{"compound": "KNiFeF6", "space_group": "Pmmm", "method": "r2SCAN+U", "maximum local moment m_max [μ_B]": 4.06, "saturation magnetisation μ_0M_s [T]": 0.00, "energy of the lowest non-ferromagnetic order relative to the ferromagnetic state [meV per magnetic atom]": -105}
{"compound": "h-ScN", "space_group": "P63/mmc", "method": "PBEsol", "density ρ [g/cm3]": 3.709, "mean nearest-neighbour distance [Å]": 2.134, "cell length a [Å]": 3.697, "cell length c [Å]": 4.461, "mean bond length between the Sc site and its 4 nearest neighbours [Å]": 2.158, "experiment": "ScN (NaCl type, Fm-3m): density 4.34 g/cm³ (298 K)"}
{"compound": "NaCuSe", "space_group": "No. 194", "method": "r2SCAN+rVV10", "E_f [eV/atom]": -0.7}
{"compound": "Cu3GeO5", "space_group": "No. 25", "method": "PBEsol", "volume per atom [Å³/atom]": 11}
{"compound": "B2PSb", "space_group": "No. 160", "system": "under uniaxial strain of +3% in the [0001] direction, other dimensions fixed", "method": "PBE+D3", "remark": "doubtful: the gap is so narrow that the bands may be inverted", "reciprocal of the direction-averaged inverse hole effective mass [m_0]": 0.263}
{"compound": "In2AlPAs2", "space_group": "I-4m2", "method": "PBEsol", "wavenumber of the lowest-lying optical phonon at the Brillouin zone centre (negative if imaginary) [cm^-1]": 56.60}
{"compound": "RuCu", "space_group": "No. 187", "method": "LDA", "volume per atom [Å³/atom]": 12}
{"compound": "Bi2HgSe2Cl4", "space_group": "No. 14", "method": "r²SCAN", "electronic contribution to the dielectric constant": 6.28, "lowest zone-centre optical mode frequency [cm^-1]": 17, "highest optical phonon frequency for q → 0 including the nonanalytic term [cm^-1]": 249, "mean infrared-active phonon frequency [cm^-1]": 19}